Simulation summary

1. cubic indium in Pm3̄m: PET-OMat-S (machine-learned potential) cell volume 30.33 Å³, number of atoms in the cell 1
2. orthorhombic AlGaBeO₄ in Pnma: DFT (r2SCAN) cell volume (Z = 4) 240.0 Å³
3. K in Im-3m: DFT (PBEsol) cell volume (2 atoms) 141.4 Å³
4. monoclinic C₉H₇NO in P2₁/c: r²SCAN+rVV10 cell volume (Z = 4) 694.8 Å³